First-principles data

Calculations on orthorhombic Ba$_{2}$MnS$_{3}$ (Pnma) with r²SCAN+rVV10 yield a rms displacement at 298 K (S, a) of 0.102 Å, a rms displacement at 298 K (S, b) of 0.098 Å and a rms displacement at 298 K (S, c) of 0.100 Å.
With r²SCAN, we obtain for the (1 0 0) face of tetragonal Hf$_{4}$N$_{5}$ (I4/m) a surface energy of 1.70 J/m².
With r²SCAN, we obtain for rhombohedral Ti$_{5}$CO$_{2}$N$_{2}$ (R$\bar{3}$m) a mean Bader basin volume (Ti) of 8.1 Å³, a mean Bader basin volume (C) of 12.0 Å³, a mean Bader basin volume (O) of 11.2 Å³ and a mean Bader basin volume (N) of 11.2 Å³.
Calculations on Si(111) covered by W$_{5}$Si$_{3}$(110) with r²SCAN+rVV10 (remark: this method failed a lab check: work of separation) yield a work of separation of 3.44 J/m².
Calculations on orthorhombic Ti$_{4}$MnGa$_{3}$ (Pmm2) with r²SCAN yield a volume of 15.9 Å³ per atom.
With r²SCAN, we obtain for rhombohedral CsMg$_{2}$Cd$_{2}$P$_{3}$ (R$\bar{3}$m) a formation energy of -0.57 eV per atom.
Calculations on Ba2AcLaO4I2 (Pm) (Amm2 order with 71% unlike pairs) with GGA-PBEsol yield a volume of 25.9 Å³ per atom.
With r²SCAN, we obtain for orthorhombic Ta$_{3}$Ru$_{2}$Pt (Cmmm) a reflectance (450 nm) of 58 %, a reflectance (550 nm) of 55 %, a reflectance (633 nm) of 53 % and a reflectance (650 nm) of 52 %.
With SevenNet-l3i5+D3(BJ) (machine-learned potential), we obtain for orthorhombic Na$_{2}$AgF$_{3}$ (Immm) a volume of 13.5 Å³ per atom.
Calculations on monoclinic Cu$_{8}$Fe$_{2}$O$_{5}$(PO$_{4}$)$_{4}$ (C2) with r²SCAN+U yield a magnetic moment of 0.00 μB per atom.
Calculations on BaCr2P2 (I4/mmm) with r²SCAN yield a plasma frequency of 3.12 eV, a rms Fermi velocity of 3.86 ×10⁵ m/s, a resistivity times mean free path of 19.9 ×10⁻¹⁶ Ω m², a lowest plasma frequency of 1.71 eV, a highest plasma frequency of 3.63 eV and a resistivity times mean free path along best axis of 14.5 ×10⁻¹⁶ Ω m².
With r²SCAN, we obtain for Mo3Co3C (Fd-3m) a magnetic moment of 0.83 μB per atom.